Crystal; Space group; System; experiment; Functional; Remark; Result
CdZnO2; P-4m2; -; -; GGA-PBEsol; -; "lowest optical phonon at the zone centre (negative if imaginary) 93.65 cm⁻¹; mean linear thermal expansion coefficient at 300 K 2.237 10⁻⁶/K; mean Grüneisen parameter at 300 K 0.331; heat capacity at constant pressure at 300 K 83.20 J/(mol K); entropy at 298.15 K 105.04 J/(mol K)"
Ti4Cu3Ga2; C2/m; -; -; r²SCAN; -; "energy above hull 49 meV/atom; cohesive energy 4.30 eV/atom; states at Fermi level 0.42 per eV per atom; unenhanced Sommerfeld coefficient 8.82 mJ/(mol K²); density 6.62 g/cm³"
AgSbTe; Pnma; -; -; r2SCAN+rVV10, harmonic; -; "ratio of the lowest phonon gap's upper edge to its lower (1 if there is no gap) by r2SCAN 1; zero-point energy by r2SCAN 18.6 meV per atom; vibrational entropy at 298 K by r2SCAN 145.8 J/(mol K)"
non-crystalline ZnO-In2O3-SiO2-HfO2 (molar ratio 40.2:14.9:29.9:14.9); -; -; -; r2SCAN+rVV10; a learned potential made the glass; "vibrational entropy at 300 K 2.41 k_B per atom; zero-point energy 73.6 meV/atom"
ScPd2Zn3; P6/mmm; -; -; r²SCAN; -; "energy above hull 5 meV/atom; cohesive energy 3.36 eV/atom; states at Fermi level 0.53 per eV per atom; unenhanced Sommerfeld coefficient 7.50 mJ/(mol K²); density 7.85 g/cm³"
YNiAl4; Pmma; -; -; r²SCAN; -; "energy above hull 64 meV/atom; cohesive energy 4.37 eV/atom; states at Fermi level 0.46 per eV per atom; unenhanced Sommerfeld coefficient 6.54 mJ/(mol K²); density 4.15 g/cm³"
La3Pd6Al2; Im-3m; -; -; r²SCAN; -; "energy above hull 35 meV/atom; cohesive energy 4.83 eV/atom; states at Fermi level 0.38 per eV per atom; unenhanced Sommerfeld coefficient 9.8 mJ/(mol K²); density 8.13 g/cm³"
NiZnSi; Pnma; -; -; r²SCAN; -; "energy above hull 84 meV/atom; cohesive energy 3.86 eV/atom; states at Fermi level 0.28 per eV per atom; unenhanced Sommerfeld coefficient 1.98 mJ/(mol K²); density 6.71 g/cm³"
InAl3N3As; Pm; -; -; GGA-PBEsol; -; "lowest optical phonon at the zone centre (negative if imaginary) 90.68 cm⁻¹; mean linear thermal expansion coefficient at 300 K 4.516 10⁻⁶/K; mean Grüneisen parameter at 300 K 0.809; heat capacity at constant pressure at 300 K 150.88 J/(mol K); entropy at 298.15 K 148.40 J/(mol K)"
CdAlAsSe; R3m; -; -; r2SCAN+rVV10; -; "isochoric heat capacity (50 K) 31.6 J/(mol K); isochoric heat capacity (100 K) 60.0 J/(mol K); isochoric heat capacity (200 K) 84.4 J/(mol K); isochoric heat capacity (298 K) 92.0 J/(mol K); isochoric heat capacity (600 K) 97.6 J/(mol K); isochoric heat capacity (1000 K) 99.2 J/(mol K)"
Ca2AgZn3Sn4; P-4m2; -; -; r²SCAN; -; "energy above hull 50 meV/atom; cohesive energy 2.76 eV/atom; states at Fermi level 0.25 per eV per atom; unenhanced Sommerfeld coefficient 5.8 mJ/(mol K²); density 6.05 g/cm³; formation energy with spin-orbit coupling -0.315 eV/atom"
Pd6GaSe2; I4mm; -; -; r²SCAN; -; "energy above hull 35 meV/atom; cohesive energy 3.98 eV/atom; states at Fermi level 0.44 per eV per atom; unenhanced Sommerfeld coefficient 9.27 mJ/(mol K²); density 9.38 g/cm³"
CaRh2As2; P4/nmm; -; -; r²SCAN; -; "energy above hull 41 meV/atom; cohesive energy 4.58 eV/atom; states at Fermi level 0.52 per eV per atom; unenhanced Sommerfeld coefficient 6.10 mJ/(mol K²); density 7.34 g/cm³"
YNi4SnAl2; C2/m; -; -; PBEsol+DMFT; -; electronic heat capacity coefficient γ 14.360 mJ/(mol K²)
Cu2RhI6; R-3; -; -; PBEsol+DMFT; -; electronic heat capacity coefficient γ 38.115 mJ/(mol K²)
Y3Rh7Pt2; R-3m; -; -; r²SCAN; -; "energy above hull 18 meV/atom; cohesive energy 5.85 eV/atom; states at Fermi level 0.66 per eV per atom; unenhanced Sommerfeld coefficient 18.7 mJ/(mol K²); density 10.99 g/cm³; formation energy with spin-orbit coupling -0.695 eV/atom"
Hf2NiB2; Cmmm; -; -; r²SCAN; -; "energy above hull 90 meV/atom; cohesive energy 6.70 eV/atom; states at Fermi level 0.42 per eV per atom; unenhanced Sommerfeld coefficient 4.90 mJ/(mol K²); density 11.78 g/cm³; formation energy with spin-orbit coupling -0.755 eV/atom"
TiRuAl2; P4/mmm; -; -; r²SCAN; -; "lowest optical phonon at the zone centre (negative if imaginary) 182.4 cm⁻¹; mean linear thermal expansion coefficient at 300 K 7.292 10⁻⁶/K; mean Grüneisen parameter at 300 K 1.301; heat capacity at constant pressure at 300 K 91.20 J/(mol K); entropy at 298.15 K 100.04 J/(mol K)"
HgZnO2; Pna21; -; -; r²SCAN; -; "vibrational entropy (50 K) 21.2 J/(mol K); vibrational entropy (100 K) 49.2 J/(mol K); vibrational entropy (200 K) 91.6 J/(mol K); vibrational entropy (298 K) 122.8 J/(mol K); vibrational entropy (600 K) 185.2 J/(mol K); vibrational entropy (1000 K) 234.4 J/(mol K)"
non-crystalline Si56W44; -; -; -; r²SCAN; a learned potential made the glass; "vibrational entropy at 300 K 3.37 k_B per atom; zero-point energy 43.5 meV/atom"
La2ScInO6; P21/c; -; -; r²SCAN; -; "isochoric heat capacity (50 K) 37 J/(mol K); isochoric heat capacity (100 K) 94 J/(mol K); isochoric heat capacity (200 K) 170 J/(mol K); isochoric heat capacity (298 K) 205 J/(mol K); isochoric heat capacity (600 K) 237 J/(mol K); isochoric heat capacity (1000 K) 245 J/(mol K)"
Ni3In2Bi; P6/mmm; -; -; PBEsol+DMFT; -; electronic heat capacity coefficient γ 10.548 mJ/(mol K²)
WPt2Co; Cmcm; -; -; PBEsol+DMFT; -; electronic heat capacity coefficient γ 16.060 mJ/(mol K²)
CuAgAuIn; F-43m; -; -; r²SCAN; -; "energy above hull 108 meV/atom; cohesive energy 3.18 eV/atom; states at Fermi level 0.26 per eV per atom; unenhanced Sommerfeld coefficient 2.44 mJ/(mol K²); density 11.77 g/cm³; formation energy with spin-orbit coupling -0.042 eV/atom"
Zr6Pt16Al7; Fm-3m; -; -; r²SCAN; -; "energy above hull 20 meV/atom; cohesive energy 6.35 eV/atom; states at Fermi level 0.45 per eV per atom; unenhanced Sommerfeld coefficient 31.0 mJ/(mol K²); density 13.59 g/cm³; formation energy with spin-orbit coupling -1.147 eV/atom"
SrCuAs2; P4/nmm; -; -; r²SCAN; -; "energy above hull 68 meV/atom; cohesive energy 3.52 eV/atom; states at Fermi level 0.54 per eV per atom; unenhanced Sommerfeld coefficient 5.12 mJ/(mol K²); density 5.77 g/cm³"
CuMoF6; P-1; -; -; r2SCAN+U; -; "isochoric heat capacity (50 K) 34.4 J/(mol K); isochoric heat capacity (100 K) 84.8 J/(mol K); isochoric heat capacity (200 K) 140.8 J/(mol K); isochoric heat capacity (298 K) 166.4 J/(mol K); isochoric heat capacity (600 K) 189.6 J/(mol K); isochoric heat capacity (1000 K) 196.0 J/(mol K)"
Sc8InGa2; Immm; -; -; r²SCAN; -; "energy above hull 82 meV/atom; cohesive energy 4.02 eV/atom; states at Fermi level 0.58 per eV per atom; unenhanced Sommerfeld coefficient 15.1 mJ/(mol K²); density 4.18 g/cm³"
1T-VTe2; P-3m1; -4.5% biaxial strain in the (0001) plane, other dimensions held; -; PBEsol+DMFT; -; electronic heat capacity coefficient γ 12.546 mJ/(mol K²)
Sc4CoNi2Ir; R-3m; -; -; r²SCAN; -; "energy above hull 10 meV/atom; cohesive energy 5.26 eV/atom; states at Fermi level 0.46 per eV per atom; unenhanced Sommerfeld coefficient 8.64 mJ/(mol K²); density 7.10 g/cm³; formation energy with spin-orbit coupling -0.599 eV/atom"
GaGeSe; R-3m; -; -; r2SCAN+rVV10, harmonic, at constant volume; -; harmonic heat capacity at 298 K by r2SCAN 69.9 J/(mol K)
FeB-type MnB; Pnma; -1% biaxial strain in the (100) plane; unstrained MnB (Pnma): Sommerfeld coefficient = 5.48 mJ/(mol K²); PBEsol+DMFT; -; electronic heat capacity coefficient γ 16.940 mJ/(mol K²)